DFT results

[HSE06] ordered Hf₀.₅Zr₀.₅O₂ (Pc, #7), Si-on-Hf substitution, ordered arrangement of the alloy atoms: charge-state transition level (+1/0) referenced to the VBM = 1.02 eV, charge-state transition level (+1/0) under the CBM = 4.56 eV, charge-state transition level (0/-1) referenced to the VBM = 4.92 eV, charge-state transition level (0/-1) under the CBM = 0.66 eV
[HSE06] CdZnTe2 (Cm), interstitial Te: charge-state transition level (+1/0) referenced to the VBM = 0.35 eV, charge-state transition level (+1/0) under the CBM = 1.49 eV
[r2SCAN with HSE06 band edges] AgCuO₂ (C2/m, #12), N-on-O substitution (remark: further charges may be stable): charge-state transition level (+1/-1) referenced to the VBM = 0.11 eV, charge-state transition level (+1/-1) under the CBM = 0.78 eV
[r2SCAN+rVV10 with HSE06 band edges] RbCdCl3 (Pnma), S on Cl's site, site 4c at 0.47 0.25 0.1: charge-state transition level (+3/+1) referenced to the VBM = 0.67 eV, charge-state transition level (+3/+1) under the CBM = 4.45 eV, charge-state transition level (+1/0) referenced to the VBM = 1.60 eV, charge-state transition level (+1/0) under the CBM = 3.52 eV, charge-state transition level (0/-1) referenced to the VBM = 1.99 eV, charge-state transition level (0/-1) under the CBM = 3.13 eV
[r2SCAN with HSE06 band edges] SnTaO3 (C2), N on O's site, site 4c at 0.14 0.03 0.33: charge-state transition level (+1/0) referenced to the VBM = 0.06 eV, charge-state transition level (+1/0) under the CBM = 0.00 eV
[HSE06] ordered Mg₀.₂₅Cd₀.₇₅S (P-43m, #215), S self-interstitial: charge-state transition level (+2/+1) referenced to the VBM = 0.54 eV, charge-state transition level (+2/+1) under the CBM = 2.15 eV, charge-state transition level (+1/0) referenced to the VBM = 0.61 eV, charge-state transition level (+1/0) under the CBM = 2.08 eV
[r2SCAN] HfO2 (Pca21), Mg on Hf's site next to Ta on Hf's site (remark: the host may rearrange around Mg_Hf–Ta_Hf(+1)): charge-state transition level (+1/-1) referenced to the VBM = 0.36 eV
[r2SCAN with HSE06 band edges] SrZn2As2 (P-3m1), Tb on Sr's site (remark: 4f levels left out): charge-state transition level (+1/0) referenced to the VBM = 1.14 eV, charge-state transition level (+1/0) under the CBM = 0.01 eV
[r2SCAN with HSE06 band edges] ordered LiTa₀.₅Nb₀.₅O₃ (P4mm, #99), missing O atom, Wyckoff position 1a (0, 0, 0.71) (remark: further charges may be stable; The perfect crystal gains by a distortion that a defect or a carrier set off in another calculation, so it is probably unstable at 0 K, and these numbers are for the undistorted form): charge-state transition level (+2/+1) referenced to the VBM = 3.50 eV, charge-state transition level (+2/+1) under the CBM = 0.04 eV, charge-state transition level (+1/0) referenced to the VBM = 3.53 eV, charge-state transition level (+1/0) under the CBM = 0.01 eV
[HSE06] CaAgSbTe₃ (P2₁/m, #11), Ca antisite on the Ag site (remark: further charges may be stable): charge-state transition level (+1/-1) referenced to the VBM = 1.19 eV, charge-state transition level (+1/-1) under the CBM = 0.02 eV
[HSE06] β-V₂O₅, missing O atom, Wyckoff position 2e at (0.68, 0.25, 0.0) (remark: further charges may be stable): charge-state transition level (+2/+1) referenced to the VBM = 1.49 eV, charge-state transition level (+2/+1) under the CBM = 1.40 eV
[r2SCAN with HSE06 band edges] ZnO (P6₃mc, #186), missing Zn atom, Wyckoff position 2b at (1/3, 2/3, 0.83) (remark: further charges may be stable): charge-state transition level (-1/-2) referenced to the VBM = 1.70 eV, charge-state transition level (-1/-2) under the CBM = 0.74 eV
[HSE06] SiO glass (atomic ratio Si:O = 33.3:66.7), Gd-on-Si substitution, average over sites (remark: this method failed its lab check; a learned potential made the glass; HSE06 spreads holes too much in silica): charge-state transition level (0/-1) referenced to the VBM = 2.05 eV, charge-state transition level (0/-1) under the CBM = 5.44 eV
[HSE06] Ba₄PtTi₂O₁₀ (Cmce, #64), missing Ba atom, site (0, 0.23, 0.1), multiplicity 8, Wyckoff letter f (remark: further charges may be stable): charge-state transition level (-1/-2) referenced to the VBM = 0.73 eV, charge-state transition level (-1/-2) under the CBM = 2.98 eV
[r2SCAN with HSE06 band edges] In₄Sn₃O₁₂ (P1, #1), In self-interstitial (remark: further charges may be stable): charge-state transition level (+3/+2) referenced to the VBM = 2.67 eV, charge-state transition level (+3/+2) under the CBM = 0.08 eV, charge-state transition level (+2/+1) referenced to the VBM = 2.71 eV, charge-state transition level (+2/+1) under the CBM = 0.04 eV, charge-state transition level (+1/0) referenced to the VBM = 2.74 eV, charge-state transition level (+1/0) under the CBM = 0.01 eV
[r2SCAN with HSE06 band edges] MgTa₂Ir₃Sb₃ (Cc, #9), C-on-Sb substitution, Wyckoff position 4a (0.25, 0.25, 0.26): charge-state transition level (0/-1) referenced to the VBM = 0.74 eV, charge-state transition level (0/-1) under the CBM = 0.78 eV
[r2SCAN+rVV10 with HSE06 band edges] ZnTe, Li-on-Zn substitution: charge-state transition level (0/-1) referenced to the VBM = 0.07 eV, charge-state transition level (0/-1) under the CBM = 2.25 eV; vs expt.: ZnTe (F-43m): defect level above the valence band 60.5 meV (for Li, acceptor)
[DD-RSH-CAM] BiSb3Te6 (Cm), interstitial Te: charge-state transition level (+4/+2) referenced to the VBM = 0.02 eV, charge-state transition level (+4/+2) under the CBM = 0.35 eV
[r2SCAN with HSE06 band edges] ordered Hf₀.₅Ti₀.₅O₂ (P2/c, #13), Dy-on-Hf substitution (remark: 4f levels left out): charge-state transition level (0/-1) referenced to the VBM = 0.62 eV, charge-state transition level (0/-1) under the CBM = 4.21 eV
[DD-RSH-CAM] ordered Mg₀.₅Zn₀.₅Se (I-42d, #122), Li-on-Zn substitution (remark: further charges may be stable): charge-state transition level (+1/-1) referenced to the VBM = 0.64 eV, charge-state transition level (+1/-1) under the CBM = 3.20 eV
[r2SCAN with HSE06 band edges] Sr2ZnWO6 (P21/c), Al on Zn's site (remark: further charges may be stable; The perfect crystal gains by a distortion that a defect or a carrier set off in another calculation, so it is probably unstable at 0 K, and these numbers are for the undistorted form): charge-state transition level (+1/0) referenced to the VBM = 3.74 eV, charge-state transition level (+1/0) under the CBM = 0.84 eV
[HSE06] Bi2Mo3O12 (P21/c), Pb on Bi's site, site 4e at 0.09 0.13 0.42: charge-state transition level (+1/-1) referenced to the VBM = 0.84 eV, charge-state transition level (+1/-1) under the CBM = 2.84 eV
[PBE0] beta-Ga2O3 (C2/m), Be on Ga's site next to Mg on Ga's site (remark: the host may rearrange around Be_Ga–Mg_Ga(+1)): charge-state transition level (+1/0) referenced to the VBM = 0.97 eV
[r2SCAN with HSE06 band edges] hexagonal beta-CuSCN, Cl-on-S substitution: charge-state transition level (0/-1) referenced to the VBM = 1.05 eV, charge-state transition level (0/-1) under the CBM = 2.15 eV